At the r2SCAN+rVV10 level, ThPo2Cl2 (C2/m) shows a volume of the conventional unit cell of 674.2 Å³ and a number of atoms in the cell of 20. At the SevenNet-0 (machine-learned potential) level, Pb3Fe3Ru3TiHf2 (Imm2) shows a volume of the conventional unit cell (Z = 2) of 393.2 Å³.